Computed values

* Pr₁₂C₆I₁₇ (space group No. 15): r2SCAN+rVV10 shortest C–C bond length 1.38 angstrom, shortest Pr–C distance 2.33 angstrom, shortest Pr–I distance 3.05 angstrom
* Zn₅Au₃ (space group No. 12): DFT (r2SCAN) absorptive part of the interband relative permittivity at 0.5 eV 80, absorptive part of the interband relative permittivity at 0.75 eV 73, absorptive part of the interband relative permittivity at 1 eV 53, absorptive part of the interband relative permittivity at 1.25 eV 53, absorptive part of the interband relative permittivity at 1.5 eV 55, absorptive part of the interband relative permittivity at 2 eV 36
* N2TeSe2 (space group C2/m): r2SCAN+rVV10 average QTAIM atomic volume of N 18.9 Å^3, average QTAIM atomic volume of Te 22.0 Å^3, average QTAIM atomic volume of Se 33.7 Å^3
* Sc₅Si₄ (space group No. 62), (3 0 1) face: DFT (PBEsol) surface energy 1.51 J/m^2
* Cd₂CaSb₂ (space group No. 164): r2SCAN+SOC spin-orbit split-off energy 0.61 eV, hole-band spin splitting 0.00 meV, α (VB spin splitting) 0.00 eV Å, conduction-band spin splitting 0.00 meV, conduction band spin splitting parameter α_c 0.00 eV Å
* Sc₅GdTeO₁₂ (space group No. 1): hybrid DFT (HSE06) enthalpy of formation -3.19 eV per atom
* Sn₂Ni₅ (space group No. 123): MACE-MPA-0 (machine-learned potential) bulk elastic modulus 137 GPa
* MnPS (space group P21/c): DFT (r2SCAN) bulk elastic modulus 111 GPa
* Fe₃W₂Si (space group No. 194): DFT (r2SCAN) (remark: metallic, and in good metals electrons carry most of the heat) B/G ratio 1.74, longitudinal speed of sound 5.83 km s⁻¹, transverse acoustic velocity 3.32 km s⁻¹, Debye-averaged speed of sound 3.69 km s⁻¹, Debye temp. 472 K, minimum phonon thermal conductivity 1.3 W/(m K)
* HgBrCl (space group P21/m): r2SCAN+rVV10 abs(C_Q) for Cl 34.8 MHz, frequency of the uppermost Cl NQR line 17.4 MHz
* CdCsAsSe₃ (space group No. 14), Er on the Cd site: r2SCAN+rVV10 with HSE06 band edges (remark: 4f levels left out) (+1/-1) transition level above the valence band 1.64 eV, (+1/-1) transition level below the conduction band 1.19 eV
* Ba2HfO2S2 (space group I4/mmm): DFT (r2SCAN) B/G ratio 1.64, longitudinal speed of sound 4.84 km s⁻¹, transverse acoustic velocity 2.81 km s⁻¹, Debye-averaged speed of sound 3.11 km s⁻¹, Debye temp. 336 K, minimum phonon thermal conductivity 0.76 W/(m K)